Calculations on a randomly mixed alloy of CaCo$_{0.5}$Ni$_{1.5}$Ge$_2$ (I4/mmm) with DFT (r2SCAN) yield a mean nearest neighbour distances (Ni–Ge) of 2.35 Å and a mean nearest neighbour distances (Co–Ge) of 2.33 Å.
With r²SCAN+rVV10, we obtain for monoclinic C$_2$H$_2$N$_{10}$Rb$_2$ (P2$_1$/c) a gap slope with pressure of -47.2 meV/GPa, a theoretical gap slope with log volume of 1.03 eV, a theoretical least direct gap slope with log volume of 0.79 eV and a hydrostatic bulk modulus of 21.8 GPa.